DFT-r2SCAN gives ordered Ba0.5Ca0.5IrN in P-4m2 a DOS at EF with SOC of 0.31 per eV per atom.
DFT-r2SCAN gives ErAu2 in I4/mmm a DOS at EF with SOC of 0.33 per eV per atom.